Simulation summary

r2SCAN predicts that Co2 Ge2 Ni1 Pt1 [Pmm2, No. 25] has a density of states N(E) averaged over approximately E$_{F}$ ± 0.4 eV of 0.582 states/eV per atom, a spin polarisation near the Fermi level of -56.51 % and a highest spin magnetic moment among all atomic sites of 1.701 Bohr magnetons.
r2SCAN gives Ca2 Ge5 Ni3 [Ibam, No. 72] a main component V$_{zz}$ of the EFG tensor at Ca of 0.65 ×10²¹ V/m², a (V$_{xx}$ − V$_{yy}$)/V$_{zz}$ at the Ca site of 0.65, a magnitude of the Ca quadrupole coupling constant of 0.638 MHz and a highest Ca NQR frequency of 0.131 MHz.
r2SCAN gives Ag3 Ba1 In2 [P6/mmm, No. 191] an In 5p orbital occupancy per atom of 2.5 and an occupied In 5p band center relative to the Fermi level of -2.83 eV.
r2SCAN predicts that the wolframite-type MgMoO$_{4}$ (001) surface (O-terminated, with O beneath, from the bulk band edges) has a surface electron affinity of 5.37 eV.
r2SCAN gives Ca2Zn4InAl3 [P-4m2] a minimum zinc–aluminum bond distance d$_{min}$ of 2.48 Å, a minimum zinc–indium bond distance d$_{min}$ of 2.69 Å and a minimum calcium–aluminum bond distance d$_{min}$ of 3.25 Å.
HSE06 + spin-orbit coupling gives holes in BaBe2(BO3)2 [Fddd] a Seebeck coefficient S at T = 900 K and doping concentration 1e+18 cm⁻³ of 805 μV K⁻¹, a Seebeck coefficient S at T = 900 K and doping concentration 1e+19 cm⁻³ of 606 μV K⁻¹, a Seebeck coefficient S at T = 900 K and doping concentration 1e+20 cm⁻³ of 408 μV K⁻¹ and a Seebeck coefficient S at T = 900 K and doping concentration 1e+21 cm⁻³ of 214 μV K⁻¹.
r2SCAN gives CaZn2O3 [Pmmn] a ΔH$_{f}$ of -2.11 eV atom⁻¹.
r2SCAN predicts that Cu3 Fe1 S4 [P-43m, No. 215] (at 300 K) has a 50% thermal conductivity accumulation frequency of 45 cm^-1 and a 90% thermal conductivity accumulation frequency of 70 cm^-1.
r²SCAN + spin-orbit coupling predicts that electrons as charge carriers in C$_{4}$H$_{14}$CaN$_{2}$O$_{7}$ [P-1, No. 2] has a Seebeck coefficient S at T = 600 K and doping concentration 1e+18 cm⁻³ of -708 μV K⁻¹, a Seebeck coefficient S at T = 600 K and doping concentration 1e+19 cm⁻³ of -510 μV K⁻¹, a Seebeck coefficient S at T = 600 K and doping concentration 1e+20 cm⁻³ of -311 μV K⁻¹ and a Seebeck coefficient S at T = 600 K and doping concentration 1e+21 cm⁻³ of -105 μV K⁻¹.
vdW-DF3-opt1 predicts that C5 Ti2 W1 Zr2 [R-3m, No. 166] has a theoretical VBM–CBM gap of 0.00 eV.
r2SCAN gives Sc5Se5S2 [C2/m] a ⟨V$_{Bader}$⟩(Sc) of 10.9 Å³, a ⟨V$_{Bader}$⟩(Se) of 29.4 Å³ and a ⟨V$_{Bader}$⟩(S) of 27.3 Å³.
MACE-MPA-0+D3(BJ) (machine-learned potential) predicts that Cu2 Hg1 Se2 Si1 Te2 [Aem2, No. 39] has a volume per atom of 25.1 Å³ per atom.